Within r²SCAN+U+rVV10, triclinic CuC2S2O6F6 (P-1) is found to have an interlayer slip barrier per unit area of 1.50 meV/Å² and an interlayer sliding barrier (at the harder gap if there are two) of 1.50 meV/Å². Within r²SCAN+D4, 1T-ZrTe2 is found to have an interlayer slip barrier per unit area of 2.86 meV/Å² and an interlayer sliding barrier (at the harder gap if there are two) of 2.86 meV/Å². Ba6Zn2Ga (Fmmm) was studied in r²SCAN+rVV10, where its interlayer slip barrier per unit area equals 6.14 meV/Å² and its interlayer sliding barrier (at the harder gap if there are two) equals 6.14 meV/Å². skippenite (Bi2TeSe2) (R-3m) was studied in r²SCAN+D4, where its interlayer slip barrier per unit area equals 2.45 meV/Å² and its interlayer sliding barrier (at the harder gap if there are two) equals 2.45 meV/Å². monoclinic BiSe2 (C2/m) was studied in vdW-DF3-opt2, where its interlayer slip barrier per unit area equals 3.66 meV/Å² and its interlayer sliding barrier (at the harder gap if there are two) equals 3.66 meV/Å². rhombohedral Ti2BCl2 (R-3m) was studied in r²SCAN+rVV10, where its interlayer slip barrier per unit area equals 1.04 meV/Å² and its interlayer sliding barrier (at the harder gap if there are two) equals 1.04 meV/Å². Within r²SCAN+rVV10, monoclinic VSe2I2 (C2/m) is found to have an interlayer slip barrier per unit area of 0.91 meV/Å². rhombohedral HoSbTe3 (R-3m) was studied in r²SCAN+D4, where its interlayer slip barrier per unit area equals 1.80 meV/Å². Within r²SCAN+rVV10, Ta7S12 (C2/m) is found to have an interlayer slip barrier per unit area of 2.21 meV/Å² and an interlayer sliding barrier (at the harder gap if there are two) of 2.21 meV/Å². Within r²SCAN+D4, monoclinic Ta2NbS6 (C2/m) is found to have an interlayer slip barrier per unit area of 2.18 meV/Å² and an interlayer sliding barrier (at the harder gap if there are two) of 2.18 meV/Å². Within r²SCAN+D4, orthorhombic LaS3 (Cmcm) is found to have an interlayer slip barrier per unit area of 2.76 meV/Å² and an interlayer sliding barrier (at the harder gap if there are two) of 2.76 meV/Å². Within r²SCAN+rVV10, rhombohedral Rb2Pt2Ge (R-3m) is found to have an interlayer slip barrier per unit area of 0.08 meV/Å² and an interlayer sliding barrier (at the harder gap if there are two) of 0.08 meV/Å².